{"formula": "La-Pd-In-Al compound LaPd₄In₂Al", "sg": "R3̄m", "xc": "r2SCAN", "ρ × λ (worst axis) [×10⁻¹⁶ Ω m²]": 26.2}
{"formula": "C₃₀H₂₄CoN₄O₈", "sg": "P1̄", "xc": "r²SCAN+rVV10", "energy separation between the spin-up and spin-down valence band maxima [eV]": 0.30, "opposite-spin conduction band edge above the CBM [eV]": 0.04}
{"formula": "Y6RuSb2", "sg": "P-62m", "xc": "r²SCAN+rVV10", "spin contribution to the total magnetic moment with SOC [μB per formula unit]": 0.96}
{"formula": "La-Ir-In compound La₂IrIn", "sg": "P4/mmm", "xc": "r2SCAN", "ε″ (interband, 3 eV)": 11, "ε″ (interband, 5 eV)": 8.3}
{"formula": "Co2NiGe2", "sg": "Pmma", "xc": "r2SCAN", "calculated band-gap energy [eV]": 0.00}
{"formula": "Ru-Rh-Ga compound RuRh₂Ga₃", "sg": "P4/mmm", "xc": "HSE06", "volume [Å³ per atom]": 13.4}
{"formula": "Hf-Pd-In-Bi compound Hf₂Pd₂InBi", "sg": "I4̄2d", "case": "(001) surface plane, top layer a half layer of Pd, then Hf₂InBi", "xc": "r2SCAN", "E_surf [J m-2]": 1.61}
{"formula": "Ir-Cu-Zn compound IrCu₂Zn", "sg": "I4̄m2", "xc": "r2SCAN", "ε″ (interband, 3 eV)": 13, "ε″ (interband, 5 eV)": 5.5}
{"formula": "calcium titanium nitride (Ca₄TiN₄)", "sg": "P1̄", "case": "N-site O, Wyckoff 2i, at 0.12 0.17 0.57 in direct coordinates", "xc": "r²SCAN with HSE06 band edges", "N_unpaired (q = +1)": 0.00, "N_unpaired (q = 0)": 1}
{"formula": "Sc2Rh5ZnSi2", "sg": "P4/mbm", "xc": "r2SCAN", "3d-projected electron count per Sc site in the occupied bands": 1.7, "centroid of the occupied Sc 3d PDOS (EF = 0) [eV]": -2.84, "4d-projected electron count per Rh site in the occupied bands": 8.5, "centroid of the occupied Rh 4d PDOS (EF = 0) [eV]": -3.10, "3d-projected electron count per Zn site in the occupied bands": 10, "centroid of the occupied Zn 3d PDOS (EF = 0) [eV]": -7.15}
{"formula": "CuO₇P₂Zn", "sg": "C2", "case": "O-site As (site 1 of 4), substituted fraction x = 1/28", "xc": "BEEF-vdW", "calculated max. energy gap near EF [eV]": 2.461, "calculated E_gap (HOMO-LUMO) [eV]": 0.131}
{"formula": "potassium sodium gold phosphide (KNaAuP)", "sg": "P2₁/m", "xc": "r²SCAN+rVV10", "E_above_hull [meV atom⁻¹]": 23, "E_coh [eV per atom]": 2.89, "mass density [g/cm^3]": 4.97, "E_form (SOC) [eV per atom]": -0.536}